crystal & space group & theory & remark & net moment m per formula unit [μB] \\
\hline
InPbBi & I4$_1$md, #109 & r2SCAN+rVV10 & - & 0.00 \\
HgZn$_{15}$Al$_{16}$O$_{16}$N$_{16}$ & Cm, #8 & r2SCANh & - & 0.00 \\
Fe$_2$VF$_6$ & P4$_2$/mnm, #136 & r2SCAN+U & - & 0.00 \\
HgIn2S4 & I-4 & HSE06 hybrid DFT & - & 0.00 \\
SbTe$_3$ & R$\bar{3}$m, #166 & r2SCAN+rVV10 & - & 0.00 \\
YCuSe$_2$ & P2/m, #10 & r2SCAN meta-GGA & - & 0.00 \\
Li$_2$MnN$_2$H$_2$ & Ibam, #72 & r2SCAN meta-GGA & - & 0.00 \\
LaFeO$_3$ & Pnma, #62 & DFT (PBEsol) & other calculations of this phase find no net moment & 2.89 \\
CdInAsS & P3m1, #156 & r2SCAN meta-GGA & - & 0.00 \\
IrCoNi2Al4 & Pmmm & DFT (PBEsol) & another spin order may be lower & 0.54 \\
SbSiTe3 & R-3 & r2SCAN meta-GGA & - & 0.00 \\
Bi4Ru2O11 & P-1 & r2SCAN meta-GGA & - & 0.00 \\
HfPdFeGa & I$\bar{4}$m2, #119 & AM05 & - & 0.00 \\
LaMn$_2$Ge$_2$C & P4/mmm, #123 & TPSS & another spin order may be lower & 1.32 \\
TiNi4H & P4/m & r2SCAN meta-GGA & - & 0.00 \\
Nb2W & I4/mmm & DFT (PBEsol) & - & 0.00 \\
CrIr2 & Cmcm & r2SCAN meta-GGA & - & 0.50 \\
BaPrAlO$_4$ & Fmm2, #42 & N12 & doubtful: it relaxed to a cell whose proportions differ from the given one's by over 8%; another spin order may be lower & 2.00 \\
Ti2Fe2RhPdAl2 & P-4m2 & HSE06 hybrid DFT & doubtful; another spin order may be lower & 1.00 \\
Cs$_2$ZnFe$_3$F$_{12}$ & C2/m, #12 & r2SCAN+U & - & 4.00 \\
CuInHfO$_4$ & R3m, #160 & r2SCAN meta-GGA & - & 0.00 \\
Sr$_3$SnSe$_4$ & R3m, #160 & r2SCAN+rVV10 & - & 0.00 \\
Ba2CuTaO6 & Fm-3m & r2SCAN+U & - & 0.00 \\
Zr$_2$TiO$_6$ & Pbcn, #60 & r2SCAN+rVV10 & - & 0.00 \\
CaAu$_2$HfO$_4$ & C2/c, #15 & r2SCAN meta-GGA & - & 0.00 \\
Zr$_3$Nb$_6$Ga & P4/mmm, #123 & DFT (PBE) & - & 0.00 \\
SrReTeO$_6$ & P312, #149 & MS-PBEl & another spin order may be lower & 1.00 \\
CuZnCl$_3$ & R$\bar{3}$c, #167 & r2SCAN+rVV10 & - & 0.00 \\
Zr$_6$NiTe$_2$ & P$\bar{6}$2m, #189 & r2SCAN meta-GGA & - & 0.00 \\
Mn$_2$SeTe & P3m1, #156 & LAK & not the ground state & 10.0 \\
Li$_5$V$_2$F$_{13}$ & C2/m, #12 & r2SCAN meta-GGA & another spin order may be lower & 2.0 \\
CuGeAsS & R3m & r2SCAN meta-GGA & - & 0.00 \\